Simulation summary

We ran MS-PBEl on Ta$_2$Si (ditantalum silicide) (space group P-3m1) and found that its cell volume V is 51.88 Å³ and its number of atoms in the cell is 3. We ran DFT-r2SCAN on IrLa$_4$O$_7$ (space group C2/m) and found that its cell volume V is 372.7 Å³ and its number of formula units Z is 2. We ran AM05 on SnCa$_2$Ba (space group Cmcm) and found that its cell volume V (Z = 4) is 616.0 Å³ and its volume per atom is 38.50 Å³. We ran r2SCAN+rVV10 on PtSnHfS$_6$ (space group P-31m) and found that its cell volume V (18 atoms) is 394.2 Å³ and its volume per atom is 21.90 Å³. When trigonal InAsSSe2 (space group P3m1) is calculated with r2SCAN+rVV10, the cell volume V (5 atoms) is 116.8 Å³. We ran DFT-r2SCAN on Al$_2$NiHf (space group P4/mmm) and found that its cell volume V (4 atoms) is 60.08 Å³. We ran r2SCAN+rVV10 on anatase TiO2 (space group I41/amd) and found that its cell volume V is 135.8 Å³, its number of formula units Z is 4 and its volume per atom is 11.32 Å³. We ran DFT-PBEsol on Pd$_2$GdSi$_2$ (space group I4/mmm) and found that its cell volume V is 167.8 Å³ and its number of formula units Z is 2.